Calculated properties

Crystal  Symmetry  Functional  Result
Ba2YbNbO6  Fm-3m  DFT (r2SCAN)  n(Ba 5p) per atom summed over filled states 5.9; normalized first moment of the occupied Ba 5p projected density of states about the VBM -11.28 eV; n(Yb 5d) per atom summed over filled states 1.4; normalized first moment of the occupied Yb 5d projected density of states about the VBM -3.09 eV; n(Yb 4f) per atom summed over filled states 13; normalized first moment of the occupied Yb 4f projected density of states about the VBM -1.32 eV
ScAg3  Pmmn  DFT (r2SCAN)  n(Sc 3d) per atom summed over filled states 1.9; centroid of the occupied Sc 3d PDOS (E$_{F}$ = 0) -2.03 eV; n(Ag 4d) per atom summed over filled states 9.8; centroid of the occupied Ag 4d PDOS (E$_{F}$ = 0) -5.14 eV
La$_{4}$As$_{3}$Se  I4/mmm, no. 139  r2SCAN+rVV10  n(La 5d) per atom summed over filled states 1.9; n(La 4f) per atom summed over filled states 0.2; centroid of the occupied La 4f PDOS (E$_{F}$ = 0) -2.16 eV; n(As 4s) per atom summed over filled states 1.5; centroid of the occupied As 4s PDOS (E$_{F}$ = 0) -10.34 eV; n(As 4p) per atom summed over filled states 3.8
YIrIn$_{4}$  Pmma, no. 51  DFT (r2SCAN)  n(Y 4d) per atom summed over filled states 2.0; centroid of the occupied Y 4d PDOS (E$_{F}$ = 0) -2.78 eV; n(Ir 5d) per atom summed over filled states 8.1; centroid of the occupied Ir 5d PDOS (E$_{F}$ = 0) -3.31 eV; n(In 5s) per atom summed over filled states 1.0; centroid of the occupied In 5s PDOS (E$_{F}$ = 0) -6.58 eV
NaY(CO$_{3}$)$_{2}$ (sodium yttrium carbonate)  C2/c, no. 15  DFT (r2SCAN)  n(Y 4d) per atom summed over filled states 1.2; normalized first moment of the occupied Y 4d projected density of states about the VBM -4.17 eV; n(C 2p) per atom summed over filled states 1.4; normalized first moment of the occupied C 2p projected density of states about the VBM -6.06 eV; n(O 2p) per atom summed over filled states 4.8; normalized first moment of the occupied O 2p projected density of states about the VBM -3.20 eV
Y$_{3}$PdGa$_{3}$Ge$_{2}$  P$\bar{6}$2m, no. 189  DFT (r2SCAN)  n(Ga 4p) per atom summed over filled states 2.2; centroid of the occupied Ga 4p PDOS (E$_{F}$ = 0) -3.59 eV; n(Ge 4s) per atom summed over filled states 1.3; centroid of the occupied Ge 4s PDOS (E$_{F}$ = 0) -9.08 eV; n(Ge 4p) per atom summed over filled states 2.9; centroid of the occupied Ge 4p PDOS (E$_{F}$ = 0) -3.12 eV
PaTaVO$_{6}$  P$\bar{3}$1c, no. 163  r2SCAN+U  n(Pa 6d) per atom summed over filled states 1.5; normalized first moment of the occupied Pa 6d projected density of states about the VBM -5.47 eV; n(Pa 5f) per atom summed over filled states 1.5; normalized first moment of the occupied Pa 5f projected density of states about the VBM -3.81 eV; n(Ta 5d) per atom summed over filled states 2.3; normalized first moment of the occupied Ta 5d projected density of states about the VBM -5.60 eV
Y4ZnBi  F-43m  DFT (r2SCAN)  n(Y 4d) per atom summed over filled states 2.1; centroid of the occupied Y 4d PDOS (E$_{F}$ = 0) -1.40 eV; n(Zn 3d) per atom summed over filled states 9.9; centroid of the occupied Zn 3d PDOS (E$_{F}$ = 0) -7.09 eV; n(Bi 6s) per atom summed over filled states 1.6; centroid of the occupied Bi 6s PDOS (E$_{F}$ = 0) -11.36 eV
Sc$_{3}$HfZr$_{2}$N$_{6}$  C2/m, no. 12  DFT (r2SCAN)  n(N 2p) per atom summed over filled states 4.2; centroid of the occupied N 2p PDOS (E$_{F}$ = 0) -4.82 eV
SrCaYBiO$_{6}$  P$\bar{4}$n2, no. 118  DFT (r2SCAN)  n(O 2p) per atom summed over filled states 5.1; normalized first moment of the occupied O 2p projected density of states about the VBM -1.50 eV
ScHfRu$_{2}$  P4/mmm, no. 123  DFT (r2SCAN)  n(Sc 3d) per atom summed over filled states 1.8; centroid of the occupied Sc 3d PDOS (E$_{F}$ = 0) -1.91 eV; n(Hf 5d) per atom summed over filled states 2.9; centroid of the occupied Hf 5d PDOS (E$_{F}$ = 0) -2.31 eV; n(Ru 4d) per atom summed over filled states 7.5; centroid of the occupied Ru 4d PDOS (E$_{F}$ = 0) -1.96 eV
LiInSiO$_{4}$ olivine  -  DFT (r2SCAN)  n(O 2p) per atom summed over filled states 5.1; normalized first moment of the occupied O 2p projected density of states about the VBM -2.18 eV